| Compound | Space group | Functional | Result |
|---|---|---|---|
| LaRhCuSn2 | P4/nmm | r2SCAN | Vzz at the La nucleus 7.22 ×10²¹ V/m²; ηQ(La) 0.00; magnitude of the La quadrupole coupling constant 36.0 MHz; La NQR frequency ν_NQR (highest line) 7.71 MHz; Vzz at the Rh nucleus -0.92 ×10²¹ V/m²; ηQ(Rh) 0.00 |
| SrYInCl6 | P-31c | r²SCAN+rVV10 | Vzz at the Sr nucleus 2.45 ×10²¹ V/m²; ηQ(Sr) 0.00; magnitude of the Sr quadrupole coupling constant 18.1 MHz; Sr NQR frequency ν_NQR (highest line) 3.01 MHz; Vzz at the Y nucleus 0.66 ×10²¹ V/m²; ηQ(Y) 0.00 |